Simulation summary

Formula	Space group	Case	Theory	Result
triclinic lithium oxide (LiO8)	P-1, #2	-	HISS	density of states within about 0.2 eV of the Fermi level 0.304 states/eV per atom
hexagonal titanium iridium germanide (TiIrGe)	P-6m2, #187	-1.5% uniaxial strain along [0001]	DFT-r2SCAN	density of states within about 0.2 eV of the Fermi level 0.609 states/eV per atom; mean Fermi velocity 4.638 10⁵ m/s; energy relative to the unstrained cell 3.436 meV/atom; uniaxial stress, positive in tension -5.309 GPa
hexagonal LaPdSn intermetallic	P-62m, #189	(10-10) surface, 13.1 Å film	DFT-HSE06	density of states within about 0.2 eV of the Fermi level 0.404 states/eV per atom
monoclinic Y4AsP2Se	P2/m, #10	-1.5% biaxial strain in the (001) plane	DFT-r2SCAN	density of states within about 0.2 eV of the Fermi level 0.204 states/eV per atom; energy relative to the unstrained cell 5.599 meV/atom; mean in-plane stress, positive in tension -2.583 GPa